Simulation summary

Within hybrid DFT (HSE06), C$_{9}$H$_{10}$O$_{3}$ in P2$_{1}$ is found to have a calculated bandgap of 4.56 eV. wurtzite beryllium monoxide in P6$_{3}$mc was studied in DD-PBE0, where its calculated bandgap equals 11.03 eV. In the lab, it shows a band gap of 10.6 eV. AlCo$_{3}$MoTa$_{3}$ in P-6m2 was studied in vdW-DF3-opt1, where its calculated bandgap equals 0.00 eV. orthorhombic zinc silicon nitride in Pna2$_{1}$ was studied in GW (G0W0 from r²SCAN), where its calculated bandgap equals 5.23 eV. MnTlSeF$_{2}$ in P4/mmm was studied in DFT (r2SCAN), where its calculated bandgap equals 0.00 eV. Within TPSSh, strontium dioxide in Pnma is found to have a calculated bandgap of 4.04 eV. Pt$_{6}$TiMg in P4/mmm was studied in r²SCAN+SOC, where its calculated bandgap equals 0.00 eV. GaScAl in P6$_{3}$/mmc was studied in hybrid DFT (HSE06), where its calculated bandgap equals 0.00 eV. Within hybrid DFT (HSE06), Sn$_{12}$CuAu$_{6}$(11-20) surface in R-3 (12.1-Å-thick slab) is found to have a calculated bandgap of 0.00 eV. Within r²SCAN+rVV10, SiAs$_{4}$Se$_{8}$ in P-1 is found to have a calculated bandgap of 1.20 eV. A disordered solid solution of Ni$_{2}$Si$_{0.375}$Ge$_{0.625}$O$_{4}$ in Fd-3m was studied in hybrid DFT (HSE06), where its calculated bandgap equals 4.29 eV. Within DFT-PBEsol, Al$_{2}$CuTi(11-20) surface in R-3m (5.6-Å-thick slab) is found to have a calculated bandgap of 0.00 eV.